Calculated properties

| crystal | symmetry | method | remark | electron effective mass m* [m₀] |
|---|---|---|---|---|
| Ge2H2Cl4 | P21/c | HSE06+D3(BJ) | - | 1.97 |
| NaZrAsO5 | C2/c | r2SCAN+rVV10 | - | 0.56 |
| tetragonal Cs2K2Mg4SbAs3 | I4mm, No. 107 | DFT-r2SCAN | - | 0.19 |
| orthorhombic CaLaCuTeSe2 | Cmcm, No. 63 | r2SCAN+rVV10 | - | 0.78 |
| monoclinic MgB12C2 | - | DFT-r2SCAN | - | 0.43 |
| Ba2ZrPdO6 | Fm-3m | BEEF-vdW | doubtful | 0.37 |
| Mg3AsN | R-3c | DFT-r2SCAN | - | 0.33 |
| tetragonal Li4IrO4 | I4/m, No. 87 | DFT-r2SCAN | not the ground state; doubtful | 5.07 |